Task: estimate the r2SCAN result for tetragonal ZnBaPF (No. 129).
Answer: volumetric mass density 5.15 g/cm^3, formation energy ΔE$_{cp}$ relative to the most competing phases -14 meV atom⁻¹ and cohesive energy 4.05 eV atom⁻¹

Task: estimate the r2SCAN result for tetragonal Ga$_2$Co$_4$MnMo (No. 123).
Answer: net magnetization 0.00 μB/atom

Q: What does r2SCAN+U give for orthorhombic VCuO$_4$ (No. 74)?
A: The net magnetization is 0.00 μB/atom.

Task: estimate the SevenNet-l3i5+D3(BJ) (machine-learned potential) result for an isolated sheet of orthorhombic GaTeCl (No. 58) (2 layers).
Answer: cleavage energy 0.23 J/m2

Task: estimate the rev-vdW-DF2 result for cubic CdTlF$_3$ (No. 221).
Answer: E$_f$ -2.09 eV atom⁻¹

Task: estimate the HSE06 result for monoclinic AgBaOS (No. 12).
Answer: calculated VBM–CBM gap 2.56 eV

Q: What does vdW-DF-cx give for monoclinic W$_2$TaTe$_6$ (No. 8)?
A: The volumetric mass density is 9.71 g/cm^3 and the density of states at the Fermi level is 0.46 per eV per atom.

Q: What does r2SCAN+U give for tetragonal TiCuCl$_6$ (No. 113)?
A: The calculated VBM–CBM gap is 0.00 eV.